rhombohedral LiNbN2 (space group No. 166) | DFT-PBEsol | unit-cell volume (hexagonal axes) 122.3 Å³ | number of formula units Z 3